Computed values

Crystal & Symmetry & Case & Functional & Remark & Result \\
\hline
Ce2O2Se & P-3m1 & on the lattice of Ce2O2S & SOGGA & - & density of states within about 0.2 eV of the Fermi energy 2.047 states/eV per atom; spin polarization ratio near the Fermi energy 65.19 %; largest local spin magnetic moment μ_spin 0.756 μB \\
CrPb & P21 & - & DFT (PBEsol) & - & density of states within about 0.2 eV of the Fermi energy 0.591 states/eV per atom; largest local spin magnetic moment μ_spin 3.322 μB \\
Zr2FeCoNi2GaAl & No. 25 & - & DFT (PBEsol) & - & density of states within about 0.2 eV of the Fermi energy 0.727 states/eV per atom; spin polarization ratio near the Fermi energy 15.27 %; largest local spin magnetic moment μ_spin 0.882 μB \\
LaNiN & No. 131 & - & WC & - & density of states within about 0.2 eV of the Fermi energy 0.520 states/eV per atom \\
AuAg4 & I4/m & at 2.5 GPa & DFT (PBEsol) & - & density of states within about 0.2 eV of the Fermi energy 0.259 states/eV per atom \\
NiCu4 & No. 139 & (101)-oriented surface, 7.4 Å thick layer & r2SCAN+rVV10 & - & density of states within about 0.2 eV of the Fermi energy 0.621 states/eV per atom \\
CoNiCuAl2 & No. 156 & P = 3 GPa & HLE17 & - & density of states within about 0.2 eV of the Fermi energy 0.517 states/eV per atom \\
CaZnAsN & No. 129 & - & BEEF-vdW & - & density of states within about 0.2 eV of the Fermi energy 0.236 states/eV per atom \\
TaCoNi & Cmcm & - & HISS & - & density of states within about 0.2 eV of the Fermi energy 0.364 states/eV per atom \\
Pb3Se4 & No. 12 & with the lattice vectors of Sn3Se4 & DFT (PBEsol) & - & density of states within about 0.2 eV of the Fermi energy 0.436 states/eV per atom \\
PtTaSe4 & No. 12 & - & rev-vdW-DF2 & - & density of states within about 0.2 eV of the Fermi energy 0.553 states/eV per atom \\
IrCo4 & No. 12 & -2.4% uniaxial deformation along [100], cell otherwise fixed & DFT (PBEsol) & - & density of states within about 0.2 eV of the Fermi energy 1.500 states/eV per atom; spin polarization ratio near the Fermi energy -13.24 %; largest local spin magnetic moment μ_spin 1.417 μB; elastic strain energy 9.290 meV per atom; uniaxial stress (+ tensile, − compressive) -11.16 GPa \\
Pd4Co5 & No. 139 & spin polarisation off & rMGGAC & - & density of states within about 0.2 eV of the Fermi energy 2.076 states/eV per atom \\
RhCuAl4 & C2/m & - & r2SCAN meta-GGA & - & density of states within about 0.2 eV of the Fermi energy 0.279 states/eV per atom \\
Mg3Ca & No. 194 & - & HSE06 hybrid DFT & - & density of states within about 0.2 eV of the Fermi energy 0.505 states/eV per atom \\
La4BiTe3 & No. 65 & - & r2SCAN meta-GGA & - & density of states within about 0.2 eV of the Fermi energy 0.572 states/eV per atom \\
CaIrRuGe2 & No. 119 & - & HISS & - & density of states within about 0.2 eV of the Fermi energy 0.329 states/eV per atom \\
Sr2Zn3Ga4Si & No. 115 & +1.6% biaxial strain in (001), no Poisson relaxation & DFT (PBEsol) & doubtful & density of states within about 0.2 eV of the Fermi energy 0.277 states/eV per atom; elastic strain energy 3.416 meV per atom \\
ZrTiSe3Te & No. 156 & - & DFT-LDA & - & density of states within about 0.2 eV of the Fermi energy 0.295 states/eV per atom \\
Ta2SnS4Te2 & No. 156 & - & r2SCAN+D3(BJ) & - & density of states within about 0.2 eV of the Fermi energy 0.655 states/eV per atom \\
L12 Pt3In & Pm-3m & - & HISS+SOC & - & density of states within about 0.2 eV of the Fermi energy 0.514 states/eV per atom; mean Fermi velocity ⟨vF⟩ 4.463 10⁵ m/s \\
LaB4C4 & P-6m2 & - & PBEsol+D3(BJ) & - & density of states within about 0.2 eV of the Fermi energy 0.405 states/eV per atom \\
Sn4Bi2P & No. 166 & (10-11)-oriented surface, 11.0 Å thick layer & r2SCAN+rVV10 & - & density of states within about 0.2 eV of the Fermi energy 0.412 states/eV per atom \\
HfNbN2 & No. 194 & with the lattice vectors of HfZrN2 & LDA+SOC & doubtful & density of states within about 0.2 eV of the Fermi energy 0.579 states/eV per atom \\